Q: What does HSE06 with spin–orbit coupling give for rock-salt strontium polonide?
A: The undoped electrical conductivity over relaxation time at 900 K is 0.0016 ×10¹⁸ per Ω m s.

Q: What does DFT (r2SCAN) give for TaW [Imma]?
A: The DOS(EF) (with SOC) is 0.68 per eV per atom and the cohesive energy per atom with spin-orbit coupling (SOC) is 7.66 eV per atom.

Task: estimate the r2SCAN+rVV10 result for amorphous Sn44Al30Si14In12 oxide (remark: a learned potential made the glass; this method failed its lab check; its conductivities tend to be low).
Answer: Allen–Feldman thermal conductivity κAF at T = 100 K 0.410 W/m-K, Allen–Feldman thermal conductivity κAF at T = 150 K 0.562 W/m-K, Allen–Feldman thermal conductivity κAF at T = 200 K 0.671 W/m-K, Allen–Feldman thermal conductivity κAF at T = 250 K 0.748 W/m-K, Allen–Feldman thermal conductivity κAF at T = 400 K 0.873 W/m-K and Allen–Feldman thermal conductivity κAF at T = 500 K 0.913 W/m-K

Task: estimate the DFT (r2SCAN) result for CuGa5In [P4/mmm] (remark: elastically unstable).
Answer: ρ 6.77 g cm⁻³

Q: What does DFT (r2SCAN) give for GeLa2Pd3Sn4 [P-4m2]?
A: The 4p orbital population per Ge atom (occupied states) is 2.7 and the Ge 4p-band center vs. EF (occupied states) is -3.85 eV.

Q: What does r2SCAN+rVV10 with HSE06 band edges give for a C-on-Sb substitution (C_Sb) in CdGaSSb [R3m] (in the growth that favours it most)?
A: The E_form (EF at midgap) is 2.05 eV.

Task: estimate the r2SCAN+rVV10 result for the CdSe2Zn(11-20) surface [P3m1] (top layer CdSe2Zn, then CdSe2Zn, from the bulk band edges).
Answer: surface ionization potential (IP) 5.79 eV

Task: estimate the r2SCAN+rVV10 result for C3H10Cl2N2O4 [P-1].
Answer: energy above the ground-state hull 654 meV atom⁻¹, cohesive energy of the solid 3.54 eV per atom and ρ 1.76 g cm⁻³

Task: estimate the DFT (r2SCAN) result for InMg2 [P-62m].
Answer: width of the photon-energy range with hyperbolic dispersion 0.00 eV and mean ε2 over 800–2500 nm (interband only, no Drude term) 49

Q: What does r2SCAN and r2SCAN+rVV10 give for In2Te3 [I41md]?
A: The largest component of the Pockels tensor is 2.44 pm/V, the maximum electro-optic figure of merit n³r is 37.9 pm/V and the maximum electro-optic figure of merit n³r/ε (ε along the field) is 4.66 pm/V.

Task: estimate the DFT (r2SCAN) result for BiCa2O6Pd [P21/c].
Answer: C11 209 GPa, C12 127 GPa, C13 90.2 GPa, C22 249 GPa, C23 96.0 GPa and C33 231 GPa

Q: What does r2SCAN+D3(BJ) give for a 2D sheet of PdSe4Sn [P2/m] (1 layer)?
A: The cleaving energy is 0.40 J/m².

Q: What does DFT (r2SCAN) give for C4Ni13Tb4 [Cmmm]?
A: The bulk resistivity times mean free path along the axis where the product is largest is 29.4 ×10⁻¹⁶ Ω m².

Task: estimate the hybrid DFT (HSE06) result for In (indium metal) [Pa-3].
Answer: near-Fermi-level density of states (DOS, window half-width ≈ 0.2 eV) 0.438 states/eV per atom

Q: What does HSEsol give for CaCuO7P2 [P21/c]?
A: The a-axis length is 5.191 Å, the b-axis lattice constant is 7.995 Å, the unit cell dimension c is 13.178 Å and the β is 111.23 degrees.

Q: What does DFT (r2SCAN) give for CeNaP2S6 [P-1]?
A: The on-site magnetic moment m_Ce is 0.99 μB.

Task: estimate the DFT (r2SCAN) result for Al4Ga2Sr3 [C2/m].
Answer: bulk modulus 45 GPa

Q: What does r2SCAN+rVV10 give for CsLiSnCl6 [P312]?
A: The electron effective mass m* is 1.60 mₑ.

Task: estimate the DFT (r2SCAN) result for LaP2Rh5Sb [P4/mmm].
Answer: mean ε2 over 800–2500 nm (interband only, no Drude term) 32

Task: estimate the DFT (r2SCAN) result for Al2Cu4La3 [C2/m].
Answer: average net Bader charge per La atom 1.24 e, average net Bader charge per Cu atom -1.15 e and average net Bader charge per Al atom 0.44 e

Task: estimate the DFT (r2SCAN) result for RhSnZn [P4/nmm].
Answer: Zn–Zn nearest-neighbor distance 2.57 Å, nearest-neighbour Rh–Zn distance 2.68 Å and nearest-neighbour Rh–Sn distance 2.71 Å

Q: What does DFT (r2SCAN) give for FLiN8Si4Sr4 [P4nc]?
A: The rms atomic displacement of lithium per Cartesian direction at 0 K is 0.080 Å, the rms atomic displacement of strontium per Cartesian direction at 0 K is 0.039 Å, the rms atomic displacement of silicon per Cartesian direction at 0 K is 0.038 Å, the rms atomic displacement of nitrogen per Cartesian direction at 0 K is 0.055 Å and the rms atomic displacement of fluorine per Cartesian direction at 0 K is 0.063 Å.

Q: What does r2SCAN+U+rVV10 give for Mn2O6Pd [C2/m] (at 600 K)?
A: The lattice thermal conductivity (κl) along [100] is 28 W/m-K, the b-direction phonon thermal conductivity kph is 70 W/m-K and the κ_lat (c axis) is 22 W/m-K.

Task: estimate the r2SCAN+rVV10 result for Ba2Pt [P-3m1].
Answer: nearest-neighbour Ba–Pt distance 3.11 Å

Q: What does DFT (r2SCAN) give for the (012) surface of TiSn4O10 [P-1] (ending in 5 O over 5 Sn, from the bulk band edges)?
A: The E_vac − E_CBM is 5.76 eV.

Q: What does DFT (r2SCAN) give for PdAs2O6 [Pmna]?
A: The highest longitudinal-optic (LO) polar mode frequency is 923 1/cm.

Task: estimate the r2SCAN with spin–orbit coupling result for Fe3Ni2Rh3 [Immm].
Answer: magnetocrystalline anisotropy constant 0.98 MJ/m³, MCA energy 0.12 meV per magnetic atom, magnetocrystalline anisotropy field μ₀H_A 1.5 T, dimensionless magnetic hardness (κ) 0.67, upper bound on (BH)_max 548 kJ/m³ and spin magnetisation 1.66 T

Q: What does DFT (r2SCAN) give for AlCu2GaS4 [I-4]?
A: The bulk modulus is 87 GPa.

Task: estimate the DFT (r2SCAN) result for Ba2InMg6Zn [R-3m].
Answer: real dielectric function ε1(633 nm) -8.7 and imaginary relative permittivity (2nk) at 633 nm 23

Task: estimate the r2SCAN+rVV10 result for C9H11FN2O3 [P-1].
Answer: C24 1.1 GPa, C25 1.2 GPa, C26 -0.5 GPa, C34 8.1 GPa, C35 7.1 GPa and C36 2.8 GPa

Task: estimate the r2SCAN+rVV10 with HSE06 band edges result for the antimony trisulfide (100) [Pnma]/BaMg2As2 (0001) [P-3m1] heterojunction.
Answer: barrier height for holes going from Sb2S3 to BaMg2As2 -0.905 eV and barrier height for electrons going from BaMg2As2 to Sb2S3 -0.694 eV

Q: What does r2SCAN+U give for Ba6Ni7F26 [Immm]?
A: The effective hole mass parallel to b is 3.6 mₑ and the mh* (∥ a) is 7.3 mₑ.